| Compound | Symmetry | Functional | Energy above hull [meV/atom] | Cohesive energy [eV/atom] | States at Fermi level [per eV per atom] | Unenhanced Sommerfeld coefficient [mJ/(mol K²)] | Density [g/cm³] |
|---|---|---|---|---|---|---|---|
| intermetallic TiNi9Ga2 | No. 123 | r²SCAN | 0.0 | 4.70 | 0.63 | 17.9 | 8.87 |